Calculated properties

Within HISS+SOC, Sc2Au3Zn (space group P-3m1, No. 164) is found to have a density of electronic states g(E) within roughly 0.2 eV on either side of the Fermi level of 0.440 states/eV per atom.

Within AM05, TiPd2Sn (space group I4/mmm, No. 139) is found to have a density of electronic states g(E) within roughly 0.2 eV on either side of the Fermi level of 0.532 states/eV per atom and an average electron speed at the Fermi level of 2.839 10⁵ m/s.

KAgSbCl6 (space group C2) (on the lattice of KAgBiCl6) was studied in HSE06 (remark: doubtful: the average over energy may be far from the value at the Fermi level itself, and can even change the other way), where its density of electronic states g(E) within roughly 0.2 eV on either side of the Fermi level equals 0.593 states/eV per atom.

Within HSE06, ZrPdGe2 (space group P4/nmm) (remark: doubtful) is found to have a density of electronic states g(E) within roughly 0.2 eV on either side of the Fermi level of 0.376 states/eV per atom.

Within r2SCAN+SOC, the (10-10) surface of Li2NbF6 (space group P-31m, No. 162) (film thickness 17.1 Å) is found to have a density of electronic states g(E) within roughly 0.2 eV on either side of the Fermi level of 1.320 states/eV per atom.

Within r²SCAN, UMn2Ge2 (space group I4/mmm, No. 139) is found to have a density of electronic states g(E) within roughly 0.2 eV on either side of the Fermi level of 0.748 states/eV per atom, a spin polarization P close to the Fermi level of -1.43 % and a largest local magnetic moment (spin contribution) of 3.719 μ_B.

Hf4C3 (space group R-3m, No. 166) was studied in r²SCAN, where its density of electronic states g(E) within roughly 0.2 eV on either side of the Fermi level equals 0.376 states/eV per atom.

FeB-type TiB ((010) biaxial strain, ε∥ = +2.4%, ε⊥ = 0) was studied in mBEEF, where its density of electronic states g(E) within roughly 0.2 eV on either side of the Fermi level equals 0.499 states/eV per atom.